compound	space group	method	result
MgPb2Bi2	Cmc21	r²SCAN+rVV10	cell volume V 638.0 Å³; number of atoms in the cell 20
Na5InS4	I-42d	r²SCAN	cell volume V (Z = 4) 1069 Å³